According to BLYP, Ba2La4SO7 (R3m) has a volume of the unit cell (hexagonal axes) of 952.6 Å³ and a number of formula units Z of 3.
According to PET-OMat-S (machine-learned potential), tetragonal TiLi (P4/nmm, tetragonal) has a volume of the unit cell (4 atoms) of 73.72 Å³ and a volume per atom of 18.43 Å³.